Computed values

Compound  Space group  Functional  Result
INa2SbZn  P4/nmm  r2SCAN meta-GGA  unit cell volume (10 atoms) 278.4 Å³
MgCoPt2B  P4/mmm  DFT (PBEsol)  cell volume V 65.52 Å³; number of formula units Z 1; volume per atom 13.10 Å³
O6SnSrZr2  Cmmm  DFT (PBEsol)  unit-cell volume (Z = 2) 274.6 Å³; volume per atom 13.73 Å³
GaMg2Tl  Fm-3m  r2SCAN meta-GGA  unit cell volume (16 atoms) 341.4 Å³; volume per atom 21.34 Å³
OsRu2W  Ama2  r2SCAN meta-GGA  cell volume V 227.0 Å³; number of atoms in the cell 16
MgPPd5  P4/mmm  r2SCAN meta-GGA  unit-cell volume (Z = 1) 105.5 Å³
Ge2Pd2Yb  I4/mmm  r2SCAN meta-GGA  cell volume V 183.6 Å³; number of atoms in the cell 10
CdCsO6P3  R3  DFT (PBEsol)  volume of the unit cell (hexagonal axes) 570.7 Å³; number of atoms in the cell 33; volume per atom 17.30 Å³
As2LaTi  Fd-3m  r²SCAN+rVV10  cell volume 1434 Å³; number of formula units Z 16
Pb4SnTe5  I4/mmm  PET-OMat-S (machine-learned potential)  unit-cell volume 699.9 Å³; number of formula units Z 2
Ba6HgI2Te3  C2/m  r²SCAN+rVV10  unit cell volume 1031 Å³; number of formula units Z 2
S2Se2Sn5Te  R-3m  PET-OMat-S (machine-learned potential)  conventional cell volume (hexagonal axes) 825.5 Å³; number of formula units Z 3